{"compound": "Ni2ZnGe2", "space_group": "#164", "method": "r2SCAN", "imaginary part of the interband dielectric function at 3 eV": 11, "imaginary part of the interband dielectric function at 5 eV": 15}
{"compound": "Sc3RhGa3Ge2", "space_group": "#189", "method": "r2SCAN", "intensity reflection coefficient at 450 nm [%]": 55, "intensity reflection coefficient at 550 nm [%]": 49, "intensity reflection coefficient at 633 nm [%]": 50, "intensity reflection coefficient at 650 nm [%]": 51}
{"compound": "YInS3", "space_group": "P21/m", "method": "r2SCAN+rVV10", "largest phonon frequency in the Brillouin zone [cm-1]": 409, "highest Γ-point LO phonon wavenumber [cm-1]": 409, "mean phonon frequency [cm-1]": 190, "Debye temp. (from avg. phonon frequency) [K]": 365, "maximum phonon gap width Δω_max [cm-1]": 0, "vibrational energy at 0 K [meV/atom]": 35.4}
{"compound": "Mg16AuAl12", "space_group": "#8", "method": "r2SCAN", "46 component of the elastic stiffness tensor in Voigt notation [GPa]": -2.1}